r2SCAN+U run on layered perovskite neodymium dititanate finished: bulk elastic modulus = 163 GPa
HSE06+D3(BJ) run on tetragonal Hf2SiPTe2 (P-4m2, tetragonal) finished: bulk elastic modulus = 70 GPa
r2SCAN meta-GGA run on rhombohedral Cu3RhMg2 (R-3m, rhombohedral) finished: bulk elastic modulus = 120 GPa
r2SCAN meta-GGA run on D022 Pd3Nb (I4/mmm, tetragonal) finished: bulk elastic modulus = 217 GPa
r2SCAN+rVV10 run on Zn3Ga10As4Te12 (P-43n) finished: bulk elastic modulus = 46 GPa
r2SCAN+U run on rhombohedral ZnCrB2O6 (R-3, rhombohedral) finished: bulk elastic modulus = 181 GPa
r2SCAN+U run on monoclinic MoCrF5 (P2_1/c, monoclinic) finished: bulk elastic modulus = 38 GPa
r2SCAN meta-GGA run on tetragonal CoCrCaC2 (I-4m2, tetragonal) finished: bulk elastic modulus = 112 GPa
r2SCAN meta-GGA run on rhombohedral InY2La2 (R-3m, rhombohedral) finished: bulk elastic modulus = 37 GPa
r2SCAN meta-GGA run on monoclinic Al3Ir2Ba2 (C2/m, monoclinic) finished: bulk elastic modulus = 74 GPa
r2SCAN meta-GGA run on orthorhombic RhFe4V (Cmmm, orthorhombic) finished: bulk elastic modulus = 173 GPa
r2SCAN meta-GGA run on hexagonal In3AgRh2Y3 (P-62m, hexagonal) finished: bulk elastic modulus = 95 GPa
r2SCAN meta-GGA run on orthorhombic Zn3MgSc (Cmcm, orthorhombic) finished: bulk elastic modulus = 72 GPa
DFT (PBEsol) run on trigonal Zn3Hg3Se5Te (P3m1, trigonal) finished: bulk elastic modulus = 54 GPa
r2SCAN meta-GGA run on hexagonal RhCa3Ba (P6_3/mmc, hexagonal) finished: bulk elastic modulus = 15 GPa
r2SCAN meta-GGA run on FeCo4Ga (C2/m) finished: bulk elastic modulus = 181 GPa
DFT (PBEsol) run on monoclinic CdZnSr4O6 (C2/m, monoclinic) finished: bulk elastic modulus = 96 GPa
r2SCAN meta-GGA run on cubic AgCo6Y12 (Im-3, cubic) finished: bulk elastic modulus = 49 GPa
r2SCAN meta-GGA run on orthorhombic SnNiYb (Pnma, orthorhombic) finished: bulk elastic modulus = 83 GPa
HSE06 hybrid DFT run on tetragonal Mn2SrC2 (I4/mmm, tetragonal) finished: bulk elastic modulus = 117 GPa
r2SCAN meta-GGA run on Zr5Si2Te (I4/mcm) finished: bulk elastic modulus = 131 GPa
r2SCAN meta-GGA run on rhombohedral Al4AuMgGe2 (R-3m, rhombohedral) finished: bulk elastic modulus = 78 GPa
r2SCAN+U run on Sr2CuSb2O8 (C2/m) finished: bulk elastic modulus = 109 GPa
DFT (PBEsol) run on tetragonal AlZnCa (P4/nmm, tetragonal) finished: bulk elastic modulus = 47 GPa
r2SCAN meta-GGA run on MgFeCo2 (R3m) finished: bulk elastic modulus = 124 GPa
r2SCAN meta-GGA run on rhombohedral Cu3PtMg2 (R-3m, rhombohedral) finished: bulk elastic modulus = 124 GPa
r2SCAN meta-GGA run on Lu2MoTc3 (P63/mmc) finished: bulk elastic modulus = 182 GPa
DFT (PBEsol) run on orthorhombic Mo7Al5N14 (Cmcm, orthorhombic) finished: bulk elastic modulus = 285 GPa
r2SCAN meta-GGA run on Ni3Cu (I4/mmm) finished: bulk elastic modulus = 205 GPa
r2SCAN+rVV10 run on InAlS2 (C2/c) finished: bulk elastic modulus = 27 GPa
r2SCAN+rVV10 run on C17H12BrNO (P-1) finished: bulk elastic modulus = 13 GPa
SevenNet-0 (machine-learned potential) run on TiRhCoPb (F-43m) (remark: not the ground state) finished: bulk elastic modulus = 160 GPa